Simulation summary

Calculations on KSbTe2 (space group Fd-3m) with DFT-r2SCAN yield a cell volume (Z = 16) of 2276 Å³.
With DFT-r2SCAN, we obtain for Sc2Hf2N3 (space group C2/m) a volume of the unit cell (Z = 2) of 184.9 Å³.
With DFT-PBEsol, we obtain for BaAgBi (space group P6_3/mmc) a conventional cell volume (Z = 2) of 191.3 Å³.
With vdW-DF, we obtain for GeHfO4 (space group Cmmm) a cell volume V (Z = 2) of 140.3 Å³.
With DFT-r2SCAN, we obtain for CaMn2Bi2 (space group P-3m1) (remark: not the ground state) a unit cell volume of 145.6 Å³, a number of atoms in the cell of 5 and a volume per atom of 29.11 Å³.
With DFT-r2SCAN, we obtain for GaAl3P2As2 (space group Pmm2) a volume of the unit cell of 173.1 Å³ and a number of formula units Z of 1.
With DFT-r2SCAN, we obtain for Ir2TeO6 (space group P4_2/mnm) a unit-cell volume of 206.6 Å³ and a number of atoms in the cell of 18.
With PET-OMat-S (machine-learned potential), we obtain for Mo2Ni (space group I4/mcm) a unit cell volume of 169.6 Å³ and a number of atoms in the cell of 12.
With DFT-r2SCAN, we obtain for Bi2ThO4Se (space group P4/mmm) a unit cell volume (Z = 1) of 138.4 Å³.
With DFT-r2SCAN, we obtain for Y6Ga2O (space group Fm-3m) a volume of the conventional unit cell (Z = 4) of 854.7 Å³ and a volume per atom of 23.74 Å³.
With DFT-PBE, we obtain for InBP2 (space group P3m1) a conventional cell volume (Z = 1) of 73.57 Å³.
Calculations on Zn2GaAl3O8 (space group R-3m) with r2SCAN+D4 yield a cell volume V (hexagonal axes, 42 atoms) of 402.8 Å³.
With DFT-PBEsol, we obtain for PbGd2NiO5 (space group Immm) a conventional cell volume of 239.5 Å³ and a number of formula units Z of 2.
With DFT-PBEsol, we obtain for MgZn3Se3Te (space group Amm2) a volume of the unit cell of 394.9 Å³ and a number of formula units Z of 2.
Calculations on MoO3 (space group P31m) with DFT-PBEsol yield a unit cell volume (Z = 3) of 182.5 Å³ and a volume per atom of 15.21 Å³.
With DFT-PBEsol, we obtain for Ag4Pt2InAl (space group P-6m2) a cell volume of 142.1 Å³, a number of atoms in the cell of 8 and a volume per atom of 17.77 Å³.
Calculations on Zn3Cd2S4Se (space group P1) with DFT-r2SCAN yield a volume of the unit cell of 223.5 Å³ and a number of atoms in the cell of 10.
Calculations on MgSnF6 (space group P312) with DFT-HSE06 yield a unit-cell volume of 102.5 Å³, a number of atoms in the cell of 8 and a volume per atom of 12.82 Å³.
Calculations on Rb3PdH3 (space group P4/mmm) with DFT-r2SCAN yield a unit cell volume (7 atoms) of 174.4 Å³ and a volume per atom of 24.91 Å³.
Calculations on InAlSe3 (space group R32) with DFT-PBEsol yield a cell volume V (hexagonal axes, Z = 6) of 684.8 Å³ and a volume per atom of 22.83 Å³.
Calculations on TiCo3Al2 (space group P4/mmm) with DFT (LDA) yield a volume of the conventional unit cell of 68.72 Å³ and a number of formula units Z of 1.
Calculations on NaCdAsO4 (space group I-4) with DFT-PBEsol yield a conventional cell volume of 230.5 Å³ and a number of atoms in the cell of 14.
Calculations on double perovskite Ba2NiMoO6 with DFT-r2SCAN yield a cell volume of 521.6 Å³, a number of formula units Z of 4 and a volume per atom of 13.04 Å³.
With DFT (LDA), we obtain for Cd8SSe7 (space group Pm) a conventional cell volume (16 atoms) of 430.5 Å³.
With MACE-MPA-0 (machine-learned potential), we obtain for Mg6SeTe5 (space group P3m1) a volume of the unit cell (12 atoms) of 395.6 Å³ and a volume per atom of 32.97 Å³.
Calculations on SrMnO3 (space group P6_3/mmc) with r2SCAN+U yield a cell volume V (Z = 2) of 123.5 Å³.
With vdW-DF3-opt1, we obtain for BaSrAuGa (space group R3m) a unit cell volume (hexagonal axes, 12 atoms) of 428.8 Å³ and a volume per atom of 35.73 Å³.
Calculations on La(NH2)Te (space group Pnma) with r2SCAN+rVV10 yield a unit cell volume of 378.6 Å³ and a number of atoms in the cell of 20.
With DFT-PBEsol, we obtain for Ga4AlAsP4 (space group R3m) a cell volume V (hexagonal axes) of 620.1 Å³ and a number of atoms in the cell of 30.
With DFT-r2SCAN, we obtain for K3Sc3TeSe5 (space group Cm) a unit-cell volume of 652.4 Å³ and a number of formula units Z of 2.
Calculations on Sr2IrGa2 (space group C2/m) with DFT-HSE06 yield a cell volume V (Z = 4) of 519.4 Å³ and a volume per atom of 25.97 Å³.
Calculations on BiSbTe3 (space group R3m) with PBE+D3(BJ) yield a cell volume (hexagonal axes, Z = 3) of 487.8 Å³.